First-principles data

At the DFT-r2SCAN level, CeInPt (P6̄2m, No. 189) shows a total magnetic moment per atom of 0.33 μB/atom. According to MACE-MPA-0 (machine-learned potential), the (112̄0) face of ordered Zr₂CTe₀.₅Se₀.₅ (P6̄m2, No. 187) (8.7 Å slab) has a surface energy per unit area of 1.55 J/m^2. At the DFT-r2SCAN level, NaRhSe₃U (Cmcm, No. 63) shows a volume per atom of 23.6 Å3/atom. According to DFT-PBEsol, Bi₂CoCu₄Pt₅ (Cm, No. 8) has a mass per unit volume of 15.46 g cm⁻³, a mean nearest-neighbour distance of 2.645 Å, an a of 14.21 Å, a length of lattice vector b of 3.839 Å, a lattice constant c of 7.926 Å and a lattice parameter β (conventional cell) of 122.0 °.